PmPt2B2C (I4/mmm); r2SCAN with the coupling to phonons; r2SCAN Sommerfeld coefficient 10.04 mJ/(mol K²)
Ba<sub>2</sub>Pd(OH)<sub>6</sub> (P2<sub>1</sub>/c); r2SCAN meta-GGA; hull distance 0.0 meV per atom; cohesive energy E<sub>c</sub> 4.22 eV per atom; ρ<sub>calc</sub> 4.80 g/cc
HfS2Br2 (P-1); r2SCAN with spin–orbit coupling; spin-splitting energy ΔE (VB) 0.00 meV; spin-splitting parameter α of the valence band 0.00 eV Å; spin-orbit-induced spin splitting in the conduction band 0.00 meV; conduction-band spin-splitting coefficient α 0.00 eV Å
Rb₂LiCoO₄ (Fddd); r2SCAN+U; magnetization M 0.00 μB/atom
Zr3TiS8 (R-3m); r2SCAN with spin–orbit coupling (remark: The undoped crystal's own electrons and holes change the coefficient by 10 μV/K or more up to 10¹⁸ per cm³ at 600 K and up to 10¹⁹ at 900 K, and the second set's often at heavier doping and lower temperature too. Those values hang on the gap, and on giving electrons and holes the same relaxation time. r2SCAN usually makes a gap too narrow. HSE06 gives these bands a gap of 1.28 eV); intrinsic S at 600 K 18 μV K⁻¹; intrinsic S at 900 K 39 μV K⁻¹
EuNiSi<sub>2</sub> (Cmcm), (010) surface, a half layer of Eu termination above Ni; r2SCAN meta-GGA; work function Φ 2.08 eV
Sr<sub>2</sub>PdPtN (P4/mmm); r2SCAN meta-GGA; bulk modulus K 75 GPa
C<sub>12</sub>H<sub>16</sub>N<sub>6</sub>O<sub>2</sub> (C2/c); r2SCAN+rVV10; V/N 9.0 Å³/atom
Nb<sub>2</sub>CN (P-6m2); GGA-PBEsol; V/N 10.7 Å³/atom
ordered Ge<sub>0.5</sub>Si<sub>0.5</sub>S<sub>2</sub> (I-4); r2SCAN meta-GGA; vibrational Helmholtz energy A<sub>vib</sub> at 50 K 50 meV per atom; vibrational Helmholtz energy A<sub>vib</sub> at 100 K 47 meV per atom; vibrational Helmholtz energy A<sub>vib</sub> at 200 K 34 meV per atom; vibrational Helmholtz energy A<sub>vib</sub> at 298 K 11 meV per atom; vibrational Helmholtz energy A<sub>vib</sub> at 600 K -97 meV per atom; vibrational Helmholtz energy A<sub>vib</sub> at 1000 K -297 meV per atom
Li<sub>4</sub>CoPdO<sub>6</sub> (C2); r2SCAN+U; θ<sub>CW</sub> -3.0 K
Al<sub>2</sub>O<sub>3</sub> (R3m); HSE06 hybrid DFT; calculated VBM–CBM gap 6.06 eV; vs experiment: Al2O3 (phase not stated): band gap 8.8 eV (approximate)